Calculated properties

CaRuO3 (R-3c)
functional: PBEsol
cell volume (hexagonal axes, Z = 6): 334.3 Å³

Pb2SnF6 (P2_1)
functional: PBEsol
cell volume: 305.1 Å³
number of atoms in the cell: 18

hcp Fe
functional: optB88-vdW
cell volume (2 atoms): 20.28 Å³

La2Cu3Ga2 (C2/m)
functional: r²SCAN
cell volume (Z = 2): 293.9 Å³

Mn2CuAl5 (Amm2)
functional: PBEsol
cell volume (Z = 4): 432.6 Å³

ZrRe2H4 (I4_1/a)
functional: r²SCAN
cell volume: 244.2 Å³
number of formula units Z: 4

VNi7 (Fm-3m)
functional: MEAM (force field)
cell volume: 370.2 Å³
number of formula units Z: 4

CaIrAu (Imma)
functional: PET-OMat-S (machine-learned potential)
cell volume: 235.4 Å³
number of formula units Z: 4
volume per atom: 19.61 Å³

LiNdNi6O8 (Pmm2)
functional: PBE+U
cell volume: 182.7 Å³
number of atoms in the cell: 16

Ni3Cu3Ga2 (Pmmm)
functional: MACE-MPA-0 (machine-learned potential)
cell volume (8 atoms): 96.01 Å³

CaBeCl4 (I4_1/a)
functional: PBE0
cell volume (Z = 4): 517.9 Å³

Au2Al3 (R-3m)
functional: r²SCAN
cell volume (hexagonal axes): 561.9 Å³
number of atoms in the cell: 30

hexagonal-diamond Ge (P6_3/mmc)
functional: MACE-MPA-0 (machine-learned potential)
cell volume: 94.29 Å³
number of atoms in the cell: 4
volume per atom: 23.57 Å³

Sc2InGaO6 (P-3m1)
functional: LDA
cell volume: 117.3 Å³
number of formula units Z: 1

La3ScO6 (Ia-3)
functional: HSE06
cell volume: 1322 Å³
number of atoms in the cell: 80
volume per atom: 16.53 Å³

Sr8Bi3SbTe2 (Pm)
functional: r²SCAN+rVV10
cell volume: 565.0 Å³
number of formula units Z: 1

Fe5Si3 (Im-3m)
functional: MACE-MPA-0 (machine-learned potential)
cell volume: 170.1 Å³
number of atoms in the cell: 16

BiInNi2O6 (R3)
functional: PET-OMat-S (machine-learned potential)
cell volume (hexagonal axes): 361.8 Å³
number of atoms in the cell: 30

NaC4N3 (Pmmn)
functional: r²SCAN
cell volume: 268.3 Å³
number of formula units Z: 2
volume per atom: 16.77 Å³

CaZn5Se2Te4 (P3m1)
functional: HSE06
cell volume: 347.8 Å³
number of formula units Z: 1
volume per atom: 28.98 Å³

chalcopyrite LiInTe2 (I-42d)
functional: r²SCANh
cell volume: 529.6 Å³
number of atoms in the cell: 16
volume per atom: 33.10 Å³

Fe9V3O16 (P1)
functional: r²SCAN+U
cell volume: 303.8 Å³
number of formula units Z: 1

Ba4PbSeI2 (P2/m)
functional: optB88-vdW
cell volume: 351.8 Å³
number of atoms in the cell: 8
volume per atom: 43.97 Å³

YBa2NbO6 (P4/mmm)
functional: r²SCAN
cell volume: 152.8 Å³
number of atoms in the cell: 10
volume per atom: 15.28 Å³